Calculated properties

PBEsol+DMFT at 600 K, paramagnetic gives Al3CrO6 in R3 (double counting: following, kelvin: 600) a paramagnet's largest lasting local moment along one axis by DMFT of 2.9 μB and a largest instantaneous local moment along one axis by DMFT of 3.08 μB.
PBEsol+DMFT at 600 K, paramagnetic gives BeMnF4 in I41/a (double counting: following, kelvin: 600) a paramagnet's largest lasting local moment along one axis by DMFT of 4.9 μB and a largest instantaneous local moment along one axis by DMFT of 4.94 μB.
PBEsol+DMFT at 600 K, paramagnetic predicts that NaMnRuBr6 in P312 (double counting: following, kelvin: 600) has a paramagnet's largest lasting local moment along one axis by DMFT of 4.8 μB and a largest instantaneous local moment along one axis by DMFT of 4.84 μB.
PBEsol+DMFT at 600 K with no U on the anions, paramagnetic predicts that NaNiO2 in Pmmn (double counting: following, kelvin: 600) has a paramagnet's largest lasting local moment along one axis by DMFT of 0.8 μB and a largest instantaneous local moment along one axis by DMFT of 1.33 μB.